Simulation summary

We ran DFT (r2SCAN) on InGa3N3As (R3m) and found that its volume is 15.1 Å³ per atom.

When YCo2GeSi (No. 107) is calculated with DFT (r2SCAN), the volume is 15.0 Å³ per atom.